Q: What does HSE06+SOC give for n-type carriers in MgAgYTe<sub>3</sub> (space group P2<sub>1</sub>/m, #11)?
A: The Seebeck coefficient α for a doping density of 1e+18/cm³ at 300 K is -404 μV/K, the Seebeck coefficient α for a doping density of 1e+19/cm³ at 300 K is -212 μV/K and the Seebeck coefficient α for a doping density of 1e+20/cm³ at 300 K is -64 μV/K.

Task: estimate the HSE06+D3 result for C<sub>6</sub>H<sub>14</sub>N<sub>4</sub>O<sub>4</sub>S<sub>2</sub> (space group P-1, #2).
Answer: longest O bond length in the first coordination shell 1.438 Å

Task: estimate the r2SCAN result for Ca<sub>4</sub>LiB<sub>3</sub>N<sub>6</sub> (space group Im-3m, #229).
Answer: EFG asymmetry parameter η at the B site 0.00, magnitude of e²qQ/h at the B site 3.52 MHz, position of the highest-frequency peak in the boron NQR spectrum 1.76 MHz, EFG V<sub>zz</sub> (N) -1.36 ×10²¹ V/m², EFG asymmetry parameter η at the N site 0.00 and magnitude of e²qQ/h at the N site 0.672 MHz

Q: What does the study of a defect (r2SCAN, against HSE06's band edges) give for As on the Se site (AsSe) in Ag<sub>3</sub>PSe<sub>4</sub> (space group Pmn2<sub>1</sub>, #31)?
A: The defect formation energy E<sub>f</sub> (E<sub>F</sub> at midgap, most favorable chemical potentials) is 1.38 eV.

Task: estimate the HSE06+SOC result for monoclinic SiAs.
Answer: thermopower S (undoped, T = 900 K) -215 μV/K

Task: estimate the r2SCAN result for Bi<sub>7</sub>O<sub>5</sub>F<sub>11</sub> (space group C2, #5).
Answer: mean vibrational wavenumber of the Bi sublattice 107 1/cm, mean vibrational wavenumber of the O sublattice 413 1/cm and mean vibrational wavenumber of the F sublattice 218 1/cm

Q: What does r2SCAN give for RuRhPt2 (space group Cm)?
A: The mean Ru Bader volume is 13.2 Å3, the mean Rh Bader volume is 13.4 Å3 and the mean Pt Bader volume is 15.5 Å3.

Q: What does r2SCAN give for OsPb<sub>2</sub>KO<sub>6</sub> (space group P2<sub>1</sub>/c, #14)?
A: The resistivity–mean free path product along the worst axis is 106 ×10⁻¹⁶ Ω m² and the spin polarisation of the current is 100 %.

Task: estimate the r2SCAN result for Ca2Pd4AuSn3 (space group P-4m2).
Answer: Pd 4d orbital occupancy per atom 9.4, mean energy of the filled palladium 4d states measured from the Fermi level -3.24 eV, Au 5d orbital occupancy per atom 9.7, mean energy of the filled gold 5d states measured from the Fermi level -4.61 eV, Sn 5s orbital occupancy per atom 1.5 and mean energy of the filled tin 5s states measured from the Fermi level -7.68 eV

Q: What does HSE06+SOC give for n-type carriers in C<sub>16</sub>H<sub>14</sub>K<sub>2</sub>N<sub>6</sub>O<sub>5</sub> (space group C2, #5)?
A: The Seebeck coefficient α for a doping density of 1e+18/cm³ at 300 K is -611 μV/K, the Seebeck coefficient α for a doping density of 1e+19/cm³ at 300 K is -413 μV/K, the Seebeck coefficient α for a doping density of 1e+20/cm³ at 300 K is -215 μV/K and the Seebeck coefficient α for a doping density of 1e+21/cm³ at 300 K is -40 μV/K.

Task: estimate the r2SCAN+rVV10 result for double perovskite Ca<sub>3</sub>WO<sub>6</sub>(010) grown on rhombohedral BiAlO<sub>3</sub>(11-20).
Answer: minimum distance across the interface d<sub>min</sub> 1.86 Å

Task: estimate the r2SCAN result for Ti3InO (space group Imma).
Answer: E<sub>form</sub> -1.26 eV/atom

Q: What does r2SCAN give for Zn<sub>3</sub>ZrSc<sub>2</sub> (space group P-3m1, #164)?
A: The magnitude of e²qQ/h at the Zr site is 12.1 MHz and the position of the highest-frequency peak in the zirconium NQR spectrum is 3.64 MHz.

Task: estimate the MACE-MPA-0 (machine-learned potential) result for hexagonal Lu<sub>2</sub>O<sub>3</sub>.
Answer: incompressibility 165 GPa
In the lab, Lu2O3 (Ia-3) shows a bulk modulus of 139 GPa (293 K).

Task: estimate the r2SCAN+rVV10 result for BiSr<sub>2</sub>Cs<sub>2</sub>Sb (space group P4mm, #99).
Answer: energy separation between the two highest valence bands 0.00 eV

Q: What does r2SCAN+rVV10 give for L12 CuAu<sub>3</sub>(100) grown on rhombohedral CuAlO<sub>2</sub>(01-12) (remark: this method failed a lab check: work of separation)?
A: The work of interfacial separation is 1.15 J/m².